Ni2CuZn (I4/mmm) by DFT (r2SCAN) => E<sub>hull</sub> 27 meV/atom, crystal binding energy relative to isolated atoms 3.77 eV per atom, DOS at E<sub>F</sub> 0.54 per eV per atom, Sommerfeld constant without mass enhancement 5.12 mJ/(mol K²), density 9.12 g/cm3
Ag<sub>2</sub>F<sub>5</sub>Hg (C2/c) by DFT (r2SCAN) => E<sub>hull</sub> 29 meV/atom, crystal binding energy relative to isolated atoms 2.69 eV per atom, DOS at E<sub>F</sub> 0.11 per eV per atom, Sommerfeld constant without mass enhancement 2.08 mJ/(mol K²), density 7.05 g/cm3, ΔE<sub>f</sub> with SOC -1.364 eV per atom
zinc difluoride (ZnF2) (Pbcn) by first-order quasi-harmonic phonons in HSE06 (with r2SCAN's k-mesh correction) => HSE06-calculated bulk modulus in the Reuss approximation at T = 300 K 97.7 GPa, mean linear thermal expansion coefficient from 300 to 1000 K calculated with HSE06 13.0 ppm/K, average linear thermal expansion coefficient at 300 K (HSE06) 11.5 ppm/K, average Grüneisen parameter at 300 K (HSE06) 1.11, heat capacity at constant pressure at 300 K by HSE06 66.0 J/(mol K), thermal pressure coefficient γ<sub>V</sub> at 300 K calculated with HSE06 3.43 MPa/K [lab value: ZnF2 (P42/mnm): linear thermal expansion coefficient = 9.8 10⁻⁶/K; ZnF2 (rutile, P42/mnm): bulk modulus = 105.15 GPa (296 K, adiabatic, Hill average from single-crystal elastic constants, ultrasonic pulse), Grüneisen parameter = 0.969 (296 K, thermodynamic, from Hill average bulk modulus, ultrasonic pulse), heat capacity = 65.65 J/(mol K) (298 K)]
Co<sub>2</sub>SiZn (Fm-3m) by DFT (r2SCAN) => E<sub>hull</sub> 31 meV/atom, crystal binding energy relative to isolated atoms 4.14 eV per atom, DOS at E<sub>F</sub> 0.30 per eV per atom, Sommerfeld constant without mass enhancement 2.84 mJ/(mol K²), density 8.11 g/cm3
As<sub>3</sub>Ba<sub>2</sub>GePd<sub>4</sub> (P-4m2) by DFT (r2SCAN) => E<sub>hull</sub> 53 meV/atom, crystal binding energy relative to isolated atoms 4.09 eV per atom, DOS at E<sub>F</sub> 0.56 per eV per atom, Sommerfeld constant without mass enhancement 13.2 mJ/(mol K²), density 7.86 g/cm3
IPYb<sub>2</sub> (R-3m) by r2SCAN+rVV10 => E<sub>hull</sub> 0.0 meV/atom, crystal binding energy relative to isolated atoms 3.99 eV per atom, DOS at E<sub>F</sub> 0.68 per eV per atom, Sommerfeld constant without mass enhancement 6.44 mJ/(mol K²), density 7.78 g/cm3, ΔE<sub>f</sub> with SOC -1.596 eV per atom
Ge<sub>13</sub>Ir<sub>4</sub>Tm<sub>3</sub> (Pm-3n) by DFT (r2SCAN) (remark: 4f levels left out) => E<sub>hull</sub> 68 meV/atom, DOS at E<sub>F</sub> 0.33 per eV per atom, Sommerfeld constant without mass enhancement 15.6 mJ/(mol K²), density 10.33 g/cm3, ΔE<sub>f</sub> with SOC -0.489 eV per atom
Pt<sub>2</sub>RhY<sub>3</sub>Zn<sub>3</sub> (P-62m) by DFT (r2SCAN) => E<sub>hull</sub> 9 meV/atom, crystal binding energy relative to isolated atoms 4.67 eV per atom, DOS at E<sub>F</sub> 0.58 per eV per atom, Sommerfeld constant without mass enhancement 12.24 mJ/(mol K²), density 9.14 g/cm3, ΔE<sub>f</sub> with SOC -0.921 eV per atom
In<sub>3</sub>Ti<sub>4</sub> (P6/mmm) by PBEsol+DMFT => electronic specific heat coefficient 10.717 mJ/(mol K²)
Cr<sub>3</sub>SiTa<sub>2</sub> (P6<sub>3</sub>/mmc) by DFT (r2SCAN) => E<sub>hull</sub> 22 meV/atom, crystal binding energy relative to isolated atoms 5.46 eV per atom, DOS at E<sub>F</sub> 0.31 per eV per atom, Sommerfeld constant without mass enhancement 4.38 mJ/(mol K²), density 11.13 g/cm3, ΔE<sub>f</sub> with SOC -0.287 eV per atom
FrLiPo (P4/nmm) by r2SCAN+rVV10 => vibrational contribution to the entropy at 50 K 40.5 J/(mol K), vibrational contribution to the entropy at 100 K 75.3 J/(mol K), vibrational contribution to the entropy at 200 K 119.4 J/(mol K), vibrational contribution to the entropy at 298 K 147.3 J/(mol K), vibrational contribution to the entropy at 600 K 198.6 J/(mol K), vibrational contribution to the entropy at 1000 K 236.4 J/(mol K)
Nb5C4N (R-3m) by PBEsol+DMFT => electronic specific heat coefficient 9.38 mJ/(mol K²)
Mn<sub>2</sub>NbZr<sub>2</sub> (Immm) by PBEsol+DMFT => electronic specific heat coefficient 9.865 mJ/(mol K²)
Ir<sub>4</sub>PdPt<sub>3</sub> (I4/mmm), keeping the Co<sub>4</sub>PdPt<sub>3</sub> lattice by PBEsol+DMFT => electronic specific heat coefficient 20.432 mJ/(mol K²)
N<sub>4</sub>TaTi<sub>4</sub> (I4/m) by DFT (r2SCAN) => heat capacity at constant volume (50 K) 15.3 J/(mol K), heat capacity at constant volume (100 K) 58.5 J/(mol K), heat capacity at constant volume (200 K) 128.7 J/(mol K), heat capacity at constant volume (298 K) 167.4 J/(mol K), heat capacity at constant volume (600 K) 207.0 J/(mol K), heat capacity at constant volume (1000 K) 217.8 J/(mol K)
melt-quenched amorphous Ta<sub>0.68</sub>Zr<sub>0.18</sub>Al<sub>0.14</sub>O<sub>2.27</sub> by r2SCAN+rVV10 (remark: a learned potential made the glass) => phonon contribution to the entropy at 300 K 2.32 k_B per atom, zero-point energy 73.7 meV/atom
La4Ga3Sn (Pmm2) by DFT (r2SCAN) => E<sub>hull</sub> 21 meV/atom, crystal binding energy relative to isolated atoms 4.19 eV per atom, DOS at E<sub>F</sub> 0.60 per eV per atom, Sommerfeld constant without mass enhancement 11.36 mJ/(mol K²), density 6.26 g/cm3, ΔE<sub>f</sub> with SOC -0.758 eV per atom
AlB2-type chromium diboride (CrB2) (P6/mmm) by DFT (r2SCAN) => specific heat capacity at 300 K 0.652 J/(g K), C<sub>el</sub> 0.6 J/(mol K)
ordered Hf<sub>0.5</sub>Ti<sub>0.5</sub>B<sub>2</sub> (P6/mmm), 2/2 SL by PBEsol+DMFT => electronic specific heat coefficient 0.915 mJ/(mol K²)
Bi<sub>2</sub>CaZr (R-3m) by r2SCAN+rVV10 => E<sub>hull</sub> 0.0 meV/atom, crystal binding energy relative to isolated atoms 4.06 eV per atom, DOS at E<sub>F</sub> 0.21 per eV per atom, Sommerfeld constant without mass enhancement 2.04 mJ/(mol K²), density 7.71 g/cm3, ΔE<sub>f</sub> with SOC -0.725 eV per atom
TiMnAl (Amm2) by DFT (r2SCAN) => E<sub>hull</sub> 56 meV/atom, crystal binding energy relative to isolated atoms 4.14 eV per atom, DOS at E<sub>F</sub> 0.69 per eV per atom, Sommerfeld constant without mass enhancement 4.86 mJ/(mol K²), density 4.73 g/cm3
CaLaMgO<sub>6</sub>Ta (Pc) by first-order quasi-harmonic phonons in HSE06 (with r2SCAN's k-mesh correction) => HSE06-calculated bulk modulus in the Reuss approximation at T = 300 K 144.5 GPa, mean linear thermal expansion coefficient from 300 to 1000 K calculated with HSE06 10.5 ppm/K, average linear thermal expansion coefficient at 300 K (HSE06) 9.1 ppm/K, average Grüneisen parameter at 300 K (HSE06) 1.52, heat capacity at constant pressure at 300 K by HSE06 200 J/(mol K), thermal pressure coefficient γ<sub>V</sub> at 300 K calculated with HSE06 4.01 MPa/K
Hf5FeRh4 (P4/mmm) by DFT (r2SCAN) => E<sub>hull</sub> 49 meV/atom, crystal binding energy relative to isolated atoms 6.57 eV per atom, DOS at E<sub>F</sub> 0.66 per eV per atom, Sommerfeld constant without mass enhancement 15.5 mJ/(mol K²), density 13.31 g/cm3, ΔE<sub>f</sub> with SOC -0.755 eV per atom
Se<sub>6</sub>Sn<sub>2</sub>Ta (C2/m) by r2SCAN+rVV10 => E<sub>hull</sub> 43 meV/atom, crystal binding energy relative to isolated atoms 4.06 eV per atom, DOS at E<sub>F</sub> 0.19 per eV per atom, Sommerfeld constant without mass enhancement 4.05 mJ/(mol K²), density 6.35 g/cm3, ΔE<sub>f</sub> with SOC -0.562 eV per atom
Ni<sub>2</sub>SbZr<sub>2</sub>, film with its surfaces parallel to the (100) planes, about 10 Å thick, orientation given in the ordered crystal's axes, with gold in place of the outermost nickel by PBEsol+DMFT => electronic specific heat coefficient 7.585 mJ/(mol K²)
amorphous Co63Fe19B18 by DFT (r2SCAN) (remark: a learned potential made the glass) => phonon contribution to the entropy at 300 K 3.04 k_B per atom, zero-point energy 47.8 meV/atom
Co<sub>4</sub>CuNi<sub>3</sub> (P2/m), uniaxial [010] strain of -1% by PBEsol+DMFT => electronic specific heat coefficient 138.72 mJ/(mol K²)
Co<sub>5</sub>V (Cmmm), (010) surface plane, 10.5-Å-thick slab by PBEsol+DMFT => electronic specific heat coefficient 55.338 mJ/(mol K²)
Al (Fm-3m) by r2SCAN, quasi-harmonic to first order, at constant pressure, with the electrons' part, if any => heat capacity at constant pressure at 300 K (r2SCAN) 23.4 J/(mol K) [lab value: heat capacity = 24.3 J/(mol K) (300 K)]
NiRhPtAl (I-4m2) by DFT (r2SCAN) => E<sub>hull</sub> 27 meV/atom, crystal binding energy relative to isolated atoms 5.47 eV per atom, DOS at E<sub>F</sub> 0.58 per eV per atom, Sommerfeld constant without mass enhancement 5.48 mJ/(mol K²), density 12.01 g/cm3, ΔE<sub>f</sub> with SOC -0.620 eV per atom
ScNiB4 (Pbam) by DFT (r2SCAN) => E<sub>hull</sub> 0.0 meV/atom, crystal binding energy relative to isolated atoms 6.18 eV per atom, DOS at E<sub>F</sub> 0.30 per eV per atom, Sommerfeld constant without mass enhancement 4.20 mJ/(mol K²), density 4.66 g/cm3
C<sub>4</sub>La<sub>3</sub>Ni (C2/m) by DFT (r2SCAN) => E<sub>hull</sub> 6 meV/atom, crystal binding energy relative to isolated atoms 6.17 eV per atom, DOS at E<sub>F</sub> 0.54 per eV per atom, Sommerfeld constant without mass enhancement 10.16 mJ/(mol K²), density 6.29 g/cm3